First-principles data

Compound	Symmetry	System	Theory	Remark	Result
MgP2	P43212	C on P's site, site 8b at 0.02 0.02 0.63	r2SCAN with HSE06 band edges	-	unpaired-electron count n$_{unp}$ at a net charge of +1 0.00; unpaired-electron count n$_{unp}$ at a net charge of 0 1; unpaired-electron count n$_{unp}$ at a net charge of -1 0.00
RbTlTeSe$_{4}$	Cm, monoclinic	-	r2SCAN+rVV10	-	principal EFG component V$_{zz}$ at the Te site -100 ×10²¹ V/m²; asymmetry parameter of the electric field gradient at Te 0.03
Ba$_{2}$CaAlSn$_{2}$	Ibam, orthorhombic	-	DFT (r2SCAN)	-	density of states at the Fermi level 0.52 per eV per atom
BaNi$_{6}$Al$_{12}$	R$\bar{3}$m, rhombohedral	-	DFT (r2SCAN)	-	enthalpy of formation -0.48 eV/atom
ZrTiSn	P4/nmm	-	DFT (r2SCAN)	-	enthalpy of formation -0.51 eV/atom
PbF2	Fm-3m	holes	r2SCAN with spin–orbit coupling	-	largest ratio of power factor to scattering time at room temperature 49 ×10¹⁰ W/(m K² s); largest ratio of power factor to scattering time at 600 K 63 ×10¹⁰ W/(m K² s); largest ratio of power factor to scattering time at 900 K 68 ×10¹⁰ W/(m K² s)
Pb(001) coating on MgO(110)	-	-	r2SCAN+rVV10 with HSE06 band edges	-	n-type SBH 3.18 eV
YCo3B2	P6/mmm	(20-21) surface, no spin	RPBE	-	WF 3.60 eV
beta1-NiZn	-	(001) facet, top layer Zn, then Ni	DFT (r2SCAN)	-	WF 3.89 eV
Ba$_{2}$CrNbO$_{6}$	P6$_{3}$/mmc, hexagonal	(10$\bar{1}$0) facet, top layer half a plane of O, then Ba$_{3}$Nb$_{2}$O$_{2}$	r2SCAN+U	-	γ$_{surf}$ 1.39 J/m^2
Mn2FeCo2IrAl2	P-4m2	-	r2SCAN with spin–orbit coupling	-	magnetocrystalline anisotropy constant -3.21 MJ/m³; E$_{MCA}$ -0.40 meV per magnetic atom; spin magnetization 0.82 T
PtAgZn4	C2/m	-	DFT (r2SCAN)	-	principal EFG component V$_{zz}$ at the Ag site 4.26 ×10²¹ V/m²; asymmetry parameter of the electric field gradient at Ag 0.43
Bi3ScO6	R-3	holes	r2SCAN with spin–orbit coupling	-	Seebeck coefficient α for a doping density of 1e+18/cm³ at 600 K 721 uV/K; Seebeck coefficient α for a doping density of 1e+19/cm³ at 600 K 522 uV/K; Seebeck coefficient α for a doping density of 1e+20/cm³ at 600 K 325 uV/K; Seebeck coefficient α for a doping density of 1e+21/cm³ at 600 K 132 uV/K
Sr$_{2}$LaF$_{7}$	P3m1, trigonal	-	DFT (r2SCAN)	-	elastic tensor component C$_{11}$ 141 GPa; elastic tensor component C$_{12}$ 97.6 GPa; elastic tensor component C$_{13}$ 49.2 GPa; elastic tensor component C$_{33}$ 133 GPa; elastic tensor component C$_{44}$ 35.9 GPa; elastic tensor component C$_{14}$ -9.2 GPa
amorphous Si33Te49Se18	-	-	r2SCAN+rVV10	a learned potential made the glass; this method failed its lab check; its conductivities tend to be low	κ$_{AF}$(300 K) 0.117 W/mK; thermal diffusivity at room temperature 0.109 mm²/s
SrAg2S2	I41/amd	-	DFT (PBEsol)	without LO-TO splitting	highest phonon wavenumber at q = 0 (without LO–TO splitting) 349 cm^-1
Nb$_{2}$Te	P4/nmm, tetragonal	-	DFT (r2SCAN)	-	imaginary part of the interband dielectric function averaged over 800–2500 nm 34.9; ⟨σ$_{abs}$⟩/V over the 700–1350 nm band for a small sphere in H₂O 4.2 μm² per μm³; ⟨σ$_{abs}$⟩/V over the 400–700 nm band for a small sphere in H₂O 12.5 μm² per μm³
Zn$_{0.5625}$Cd$_{0.4375}$Se/Zn$_{0.5625}$Cd$_{0.125}$Mg$_{0.3125}$Se on Zn$_{0.75}$Cd$_{0.25}$Se(001)	-	-	HSE06 with spin–orbit coupling	-	E$_{c}$(Zn$_{0.5625}$Cd$_{0.125}$Mg$_{0.3125}$Se) - E$_{c}$(Zn$_{0.5625}$Cd$_{0.4375}$Se) 0.406 eV; E$_{v}$(Zn$_{0.5625}$Cd$_{0.4375}$Se) - E$_{v}$(Zn$_{0.5625}$Cd$_{0.125}$Mg$_{0.3125}$Se) 0.257 eV; calculated band gap E$_{g}$ of Zn$_{0.5625}$Cd$_{0.4375}$Se 1.79 eV; calculated band gap E$_{g}$ of Zn$_{0.5625}$Cd$_{0.125}$Mg$_{0.3125}$Se 2.45 eV
diamond cubic Si	Fd-3m	Sn on Si's site next to interstitial Cu	DFT (r2SCAN)	-	charge-state transition level (+/0) referenced to the VBM 0.69 eV
BaSrZnP2	Cmc21	at 300 K	r2SCAN+rVV10	-	wavenumber below which vibrational modes carry 50% of the heat current 43 cm^-1; wavenumber below which vibrational modes carry 90% of the heat current 124 cm^-1
WSeS	P-6m2	-	r2SCAN+rVV10	-	vibrational Helmholtz free energy at 50 K 44 meV per atom; vibrational Helmholtz free energy at 100 K 41 meV per atom; vibrational Helmholtz free energy at 200 K 28 meV per atom; vibrational Helmholtz free energy at 298 K 5 meV per atom; vibrational Helmholtz free energy at 600 K -105 meV per atom; vibrational Helmholtz free energy at 1000 K -310 meV per atom
Ba$_{2}$AgSb	Fm$\bar{3}$m, cubic	Se on the Sb site	DD-RSH-CAM	-	charge-state transition level (+/0) referenced to the VBM 0.34 eV; charge-state transition level (+/0) under the CBM 0.00 eV
C$_{4}$H$_{2}$BrIN$_{2}$	Pnma, orthorhombic	-	r2SCAN+rVV10	-	hole mass parallel to the c-axis 0.57 m0; b-axis hole effective mass 2.3 m0; m*$_{h}$,a 4.4 m0
Sr$_{3}$TeSe$_{2}$	P$\bar{3}$m1, trigonal	mobile holes (h⁺)	HSE06 with spin–orbit coupling	-	largest ratio of power factor to scattering time at room temperature 3.2 ×10¹⁰ W/(m K² s); largest ratio of power factor to scattering time at 600 K 7.7 ×10¹⁰ W/(m K² s); largest ratio of power factor to scattering time at 900 K 13 ×10¹⁰ W/(m K² s)